First-principles data

| formula | symmetry | case | method | remark | result | lab value |
|---|---|---|---|---|---|---|
| Cu2PdGeSe4 | I-42m | - | DFT (r2SCAN) | - | Vzz at the Cu nucleus -0.86 ×10²¹ V/m²; EFG asymmetry (Cu) 0.00; Cu NQCC (absolute value) 4.55 MHz; highest nuclear quadrupole resonance frequency of copper 2.27 MHz; Vzz at the Ge nucleus -0.94 ×10²¹ V/m²; EFG asymmetry (Ge) 0.00 | - |
| platinum(II) sulfate | P42/m | at 300 K | DFT (r2SCAN) | - | 100 × F_cubic/F_harmonic at classical thermal displacements 13; four-phonon share of heat-carrying phonon scattering in per cent 11; Wigner coherence term as a percentage of total κL 1 | - |
| La2NiAu | Pmn21 | - | DFT (r2SCAN) | - | density of states at the Fermi level 0.89 per eV per atom | - |
| hawleyite (cadmium sulfide) | - | N substituting for S (N_S) | hybrid DFT (HSE06) | - | E_ZPL (electron capture, initial charge 0) 1.46 eV; Franck-Condon shift dFC for capture of an electron by a center of charge 0 0.59 eV; average vibrational quantum for electron capture by a centre of charge 0 26 meV; lower limit of the Huang-Rhys parameter for electron capture at q = 0 22.8; classical nonradiative multiphonon (NMP) barrier for electron capture in charge state 0 0.32 eV; emission maximum assuming radiative electron capture by a center of charge 0 0.87 eV | - |
| Al2SSe2 | Cm | - | DFT (r2SCAN) | without LO-TO splitting | ω_max(Γ) 435 cm^-1 | - |
| Mn12N5 | P-31m | - | DFT (r2SCAN) | - | mean atoms-in-molecules (AIM) basin volume for Mn 12.1 Å³; mean atoms-in-molecules (AIM) basin volume for N 10.0 Å³ | - |
| TbZrSb | I4/mmm | - | r²SCAN+rVV10 | - | Tb 5d projected DOS at the Fermi level (states/eV per Tb atom) 1.18; Zr 4d projected DOS at the Fermi level (states/eV per Zr atom) 1.15; Sb 5s projected DOS at the Fermi level (states/eV per Sb atom) 0.011; Sb 5p projected DOS at the Fermi level (states/eV per Sb atom) 0.10 | - |
| cesium dihydrogen phosphate | P21/m | - | HSEsol | - | ΔEf -1.98 eV per atom | formation enthalpy = -374 kcal/mol, or -2.027 eV/atom (298 K) |
| Ti8MnSn2 | Immm | - | DFT (r2SCAN) | - | Ti 3d projected DOS at the Fermi level (states/eV per Ti atom) 0.67; Mn 3d projected DOS at the Fermi level (states/eV per Mn atom) 0.37; Sn 5s projected DOS at the Fermi level (states/eV per Sn atom) 0.006; Sn 5p projected DOS at the Fermi level (states/eV per Sn atom) 0.11 | - |
| YCu4Ga | Cmmm | - | DFT (r2SCAN) | metallic, and in good metals electrons carry most of the heat | electronic thermal conductivity LσT at 300 K (Wiedemann–Franz) 68 W m-1 K-1; ratio of bulk modulus to shear modulus 2.23; P-wave velocity VP 5.03 km/s; transverse acoustic velocity 2.67 km/s; average sound velocity 2.98 km/s; characteristic Debye temperature Θ 360 K; minimum phonon thermal conductivity 0.95 W m-1 K-1 | - |
| LiVF6 | Fm-3m | - | hybrid DFT (HSE06) | - | calculated smallest direct gap 4.884 eV | - |
| BaAu3Sb | Cmcm | - | r²SCAN+rVV10 | - | R(450 nm) 50 %; R(550 nm) 56 %; R(633 nm) 53 %; R(650 nm) 54 % | - |